DFT results

Calculations on the (10-10) Li2NbF6 surface in P-31m, No. 162 (4.3 Å thin film) with hybrid DFT (HSE06) yield a computed band gap of 0.00 eV.
With PBE0, we obtain for HfS2Br2 in C2/m, No. 12 a computed band gap of 3.32 eV.
With hybrid DFT (HSE06), we obtain for InIBr in C2, No. 5 a computed band gap of 2.82 eV.
With hybrid DFT (HSE06), we obtain for Ba2Ag5LaSe5S in Cm, No. 8 (-1% isotropic strain within the (010) plane) a computed band gap of 2.04 eV.
Calculations on Cs2PtAs2S6 in P-3, No. 147 with hybrid DFT (HSE06) yield a computed band gap of 1.57 eV.
With hybrid DFT (HSE06), we obtain for LaSc3Te6 in Cmc2_1, No. 36 a computed band gap of 1.16 eV.
With hybrid DFT (HSE06), we obtain for a disordered solid solution of Y0.833Gd2.167GaO6 in Cmc2_1, No. 36 a computed band gap of 5.28 eV.
Calculations on Y2PdPt3Ga4 in P-4m2, No. 115 with DFT (r2SCAN) yield a computed band gap of 0.00 eV.
Calculations on MgBe3Te4 in P-43m, No. 215 with GW (G₀W₀@PBE) yield a computed band gap of 2.95 eV.
With r2SCAN+rVV10, we obtain for BiSn4Te2Se in P2/m, No. 10 a computed band gap of 0.00 eV.
With hybrid DFT (HSE06), we obtain for Pd2InBi in Pbcm a computed band gap of 0.00 eV.
With hybrid DFT (HSE06), we obtain for NbTi5C6 in P-3m1, No. 164 (+3% [0001] uniaxial strain) a computed band gap of 0.00 eV.